We ran r2SCAN+rVV10 on orthorhombic NbBa<sub>2</sub>As<sub>3</sub> (Pnma) and found that its unit cell volume is 755.3 Å³, its number of atoms in the cell is 24 and its volume per atom is 31.47 Å³.